Computed values

Ge1 O6 Ti2 (C222, #21) by SevenNet-l3i5 (machine-learned potential) => unit cell volume 346.0 Å³, number of formula units Z 2
S4 Sn1 V1 (R3m, #160) by LDA (remark: doubtful: it relaxed to a cell whose proportions differ from the given one's by over 8%) => unit cell volume (hexagonal axes) 320.7 Å³, number of atoms in the cell 18, volume per atom 17.82 Å³
Sc3BiO6 (R3) by MACE-MPA-0 (machine-learned potential) => unit cell volume (hexagonal axes) 393.3 Å³, number of atoms in the cell 30
Ag1 Bi1 Li4 S4 (R-3m, #166) by r2SCAN+rVV10 => unit cell volume (hexagonal axes, Z = 6) 1109 Å³, volume per atom 18.48 Å³
Na1 O1 Rb5 S1 Te1 (P4mm, #99) by r2SCAN => unit cell volume 380.0 Å³, number of formula units Z 1
Fe4 Mo1 V5 (P4/mmm, #123) by r2SCAN (remark: doubtful) => unit cell volume 130.9 Å³, number of atoms in the cell 10
Hf5 Pd1 Rh6 (Immm, #71) by r2SCAN => unit cell volume 399.1 Å³, number of atoms in the cell 24, volume per atom 16.63 Å³
Ag1 As1 Ca1 (P-6m2, #187) by PBEsol => unit cell volume 67.11 Å³, number of formula units Z 1, volume per atom 22.37 Å³
Y2BiTaO7 (Imma) by PBE => unit cell volume 620.8 Å³, number of formula units Z 4, volume per atom 14.11 Å³
Te3 Ti2 (R-3m, #166) by r2SCAN+rVV10 => unit cell volume (hexagonal axes) 394.8 Å³, number of atoms in the cell 15
Fe2 P2 Sr1 (I4/mmm, #139) by SevenNet-0 (machine-learned potential) => unit cell volume 166.5 Å³, number of formula units Z 2
IrRh3 (Pm-3m) by r2SCAN+SOC => unit cell volume 55.40 Å³, number of atoms in the cell 4
monoclinic tungsten trioxide (P2<sub>1</sub>/c, #14) by LDA => unit cell volume 416.0 Å³, number of formula units Z 8, volume per atom 13.00 Å³
Al3 Ga2 Mg3 Pd1 (P-62m, #189) by PET-OMat-S (machine-learned potential) => unit cell volume (Z = 1) 163.7 Å³
IrAg (P-6m2) by PBE => unit cell volume (Z = 1) 31.73 Å³
O6 Te1 Ti1 Zn1 (Cm, #8) by LDA => unit cell volume (18 atoms) 204.8 Å³